Simulation summary

monoclinic Al2MgTeS6 (C2/c, No. 15) was studied in r2SCAN meta-GGA, where its rms displacement u_rms of Mg along [100] at T = 298 K equals 0.118 angstrom, its Mg rms displacement from equilibrium along b, ⟨u_b²⟩^(1/2), at 298 K equals 0.118 angstrom, its rms thermal displacement of Mg atoms parallel to c at 298 K equals 0.105 angstrom, its rms displacement u_rms of Al along [100] at T = 298 K equals 0.096 angstrom, its Al rms displacement from equilibrium along b, ⟨u_b²⟩^(1/2), at 298 K equals 0.101 angstrom and its rms thermal displacement of Al atoms parallel to c at 298 K equals 0.095 angstrom.

Within r2SCAN+rVV10, monoclinic MgPb2SrCl8 (P2/m, No. 10) is found to have an EFG tensor eigenvalue Vzz for Mg of 0.161 ×10²¹ V/m², a ηQ(Mg) of 0.99, an absolute value of the nuclear quadrupole coupling constant of magnesium of 0.772 MHz and a max. NQR freq. (Mg) of 0.205 MHz.

Within r2SCAN meta-GGA, tetragonal Sc4MgSe5 (I4/m, No. 87) is found to have a R(450 nm) of 8 %, a R(550 nm) of 18 %, a R(633 nm) of 53 % and a R(650 nm) of 56 %.

Within r2SCAN meta-GGA, hexagonal Ru3LaSi2 (P6/mmm, No. 191) is found to have a ρ × λ (worst axis) of 51.6 ×10⁻¹⁶ Ω m².